formula; symmetry; case; functional; CO adsorption energy (HSE06+D4) [eV]
α-BiBr; C2/m; (10-1) surface; the study of adsorption in HSE06+D4 (starting from r2SCAN+rVV10's structures); -0.17